DFT results

When SrO (Fm-3m) is measured, the C12 is 45 GPa (NaCl type, single crystal, 298 K, adiabatic), the Poisson's ratio is 0.212 (300 K, Hill average of single-crystal elastic constants) and the longitudinal speed of sound is 5.817 km/s (rock salt, single crystal, 298 K, Hill average from single-crystal constants, ultrasonic pulse). rock-salt SrO [Fm-3m, no. 225] was studied in AM05 (remark: doubtful), where its elastic constant C12 equals 47.85 GPa, its Poisson's ratio (Hill average) equals 0.234 and its longitudinal speed of sound in a polycrystal equals 5.738 km/s. TiNiAuAl [F-43m] was studied in r2SCAN, where its unscreened plasma energy of free electrons equals 4.50 eV, its lowest plasmon equals 14.38 eV, its sunlight absorbed by an opaque piece equals 48 %, its daylight through a 10 nm film equals 30 % and its mean interband ε2 from 800 to 2500 nm equals 26. Within PBEsol, Ag_La^{×} (next to 3 Ag and 4 Pd) in orthorhombic La4PdAg3 [Pmm2, no. 25] (32 atoms per supercell, pure elements as reference) is found to have a formation energy of 1.06 eV. Within r2SCAN, RbPbSbCl6 [P312] (at 0.5 GPa) is found to have a lowest optical phonon at the zone centre (negative if imaginary) of -40.56 cm⁻¹, a mean electronic relative permittivity of 3.195, a long-wavelength refractive index (mean over directions) of 1.788 and a birefringence (extraordinary less ordinary index) of -0.170. trigonal Mg2ZrN2 [P-3m1, no. 164] was studied in r2SCAN, where its formation energy equals -1.20 eV/atom. Within r2SCAN, amorphous Ga66Sn19Si15 oxide (remark: a learned potential made the glass) is found to have a static dielectric constant of 10.631. Within r2SCAN, tetragonal Zr8Rh [I4/mmm, no. 139] is found to have a width of hyperbolic range of 0.00 eV and a mean interband ε2 from 800 to 2500 nm of 54. orthorhombic Sr3CrN4 [Pbca, no. 61] was studied in r2SCAN, where its elastic constant (C11) equals 143 GPa, its elastic constant (C12) equals 36.1 GPa, its elastic constant (C13) equals 50.0 GPa, its elastic constant (C22) equals 102 GPa, its elastic constant (C23) equals 47.6 GPa and its elastic constant (C33) equals 152 GPa. Sr2InMoO6 [I4/mmm] was studied in r²SCAN+U, where its mean electron effective mass equals 2.50 m_e. Within rVV10, a sheet of AlCl3 [R-3] (2 layers) is found to have a surface electron affinity of 2.78 eV. triclinic C30H30N6O4 [P-1, no. 2] was studied in r²SCAN+rVV10, where its energy above hull equals 257 meV/atom, its cohesive energy equals 4.95 eV/atom and its density equals 1.45 g/cm³. Within PBEsol, hexagonal Ba2SrZr3O9 [P63/mmc, no. 194] is found to have a formation energy of -3.29 eV/atom. Within r2SCAN, cubic Ti2MoNi [Fm-3m, no. 225] (keeping the Ti2MoAl lattice) is found to have a net magnetic moment of 0.05 μB/atom. Within r2SCAN, rhombohedral Mg13Ir3(11-20) surface [R-3c, no. 167] (terminated by 2 Mg over Ir, 2 Mg and Mg) is found to have a work function of 3.49 eV. tetragonal Ag5BiF8 [I-4, no. 82] was studied in r2SCAN, where its electron Frohlich coupling equals 6.56 and its mean longitudinal polar phonon equals 35 meV. Within r²SCAN+rVV10 with HSE06 band edges, Sr_i in trigonal SrMg2As2 [P-3m1, no. 164] (at the chemical potential limit most favorable to the defect) (remark: further charges may be stable) is found to have a formation energy with Fermi level in mid gap of 1.67 eV. monoclinic KNaIn2Br4 [P2/m, no. 10] was studied in PET-OMAD-S (machine-learned potential), where its bulk modulus equals 18 GPa. Ru-1212 (Sr2EuCu2RuO8) [P4/mmm, no. 123] was studied in r2SCAN, where its elastic constant (C11) equals 318 GPa, its elastic constant (C12) equals 126 GPa, its elastic constant (C13) equals 78.4 GPa, its elastic constant (C33) equals 189 GPa, its elastic constant (C44) equals 52.1 GPa and its elastic constant (C66) equals 99.7 GPa. trigonal Rb3Pb2SnCl9 [P-3m1, no. 164] was studied in r²SCAN+rVV10, where its calculated band gap equals 1.77 eV. Ti4CdC2P [P-6m2] was studied in PET-OMat-S (machine-learned potential), where its shear modulus (Hill average) equals 70.80 GPa, its Young's modulus (Hill average) equals 180.1 GPa, its elastic constant C11 equals 243.1 GPa, its elastic constant C12 equals 76.60 GPa, its elastic constant C13 equals 76.34 GPa and its elastic constant C33 equals 239.3 GPa. Within SOGGA, orthorhombic CsPH2 [Imm2, no. 44] is found to have a calculated smallest direct gap of 1.846 eV. cubic Rb2TaNbO6 [Fm-3m, no. 225] was studied in r2SCAN, where its energy above hull equals 38 meV/atom, its cohesive energy equals 6.05 eV/atom, its density equals 6.83 g/cm³ and its formation energy with spin-orbit coupling equals -2.751 eV/atom. tetragonal ScRh2P2 [I4/mmm, no. 139] was studied in r2SCAN, where its reflectance (450 nm) equals 45 %, its reflectance (550 nm) equals 51 %, its reflectance (633 nm) equals 53 % and its reflectance (650 nm) equals 54 %. Within r²SCAN + SOC, conduction electrons in hexagonal ordered W0.875Mo0.125Se2 [P-6m2, no. 187] (remark: The undoped crystal's own electrons and holes change the coefficient by 10 μV/K or more up to 10¹⁸ per cm³ at 900 K, and the second set's often at heavier doping and lower temperature too. Those values hang on the gap, and on giving electrons and holes the same relaxation time. r2SCAN usually makes a gap too narrow. HSE06 gives these bands a gap of 1.40 eV) is found to have a Seebeck coefficient at 300 K (doping 1e+18 per cm³) of -569 μV/K, a Seebeck coefficient at 300 K (doping 1e+19 per cm³) of -372 μV/K, a Seebeck coefficient at 300 K (doping 1e+20 per cm³) of -187 μV/K and a Seebeck coefficient at 300 K (doping 1e+21 per cm³) of -61 μV/K.